Simulation summary

r²SCAN + spin-orbit coupling gives holes in Sb$_{2}$OSe$_{2}$ (No. 12) (remark: The undoped crystal's own electrons and holes change the coefficient by 10 μV/K or more up to 10¹⁹ per cm³ at 900 K, and the second set's often at heavier doping and lower temperature too. Those values, of which some even have their sign reversed, hang on the gap, and on giving electrons and holes the same relaxation time. r2SCAN usually makes a gap too narrow. HSE06 gives these bands a gap of 1.35 eV) a maximum power factor per unit relaxation time (PF/τ) at 300 K of 24 ×10¹⁰ W/(m K² s), a maximum power factor per unit relaxation time (PF/τ) at 600 K of 31 ×10¹⁰ W/(m K² s) and a maximum power factor per unit relaxation time (PF/τ) at 900 K of 35 ×10¹⁰ W/(m K² s).
r²SCAN + spin-orbit coupling gives mobile electrons in In$_{2}$ZnCu$_{2}$S$_{5}$ (No. 8) (remark: The undoped crystal's own electrons and holes change the coefficient by 10 μV/K or more up to 10¹⁸ per cm³ at 600 K and up to 10¹⁹ at 900 K, and the second set's often at heavier doping and lower temperature too. Those values hang on the gap, and on giving electrons and holes the same relaxation time. r2SCAN usually makes a gap too narrow. HSE06 gives these bands a gap of 1.17 eV) a maximum power factor per unit relaxation time (PF/τ) at 300 K of 1.3 ×10¹⁰ W/(m K² s), a maximum power factor per unit relaxation time (PF/τ) at 600 K of 3.5 ×10¹⁰ W/(m K² s) and a maximum power factor per unit relaxation time (PF/τ) at 900 K of 6.4 ×10¹⁰ W/(m K² s).
HSE06 + spin-orbit coupling predicts that mobile electrons in Bi$_{2}$BaSe$_{4}$ (No. 63) has a maximum power factor per unit relaxation time (PF/τ) at 300 K of 1.5 ×10¹⁰ W/(m K² s), a maximum power factor per unit relaxation time (PF/τ) at 600 K of 5.7 ×10¹⁰ W/(m K² s) and a maximum power factor per unit relaxation time (PF/τ) at 900 K of 11 ×10¹⁰ W/(m K² s).
HSE06 hybrid DFT gives holes in huntite-type TmAl$_{3}$B$_{4}$O$_{12}$ (remark: The holes are so heavy that they may hop rather than move in bands, which the calculation assumes) a maximum power factor per unit relaxation time (PF/τ) at 300 K of 3.3 ×10¹⁰ W/(m K² s), a maximum power factor per unit relaxation time (PF/τ) at 600 K of 7.1 ×10¹⁰ W/(m K² s) and a maximum power factor per unit relaxation time (PF/τ) at 900 K of 12 ×10¹⁰ W/(m K² s).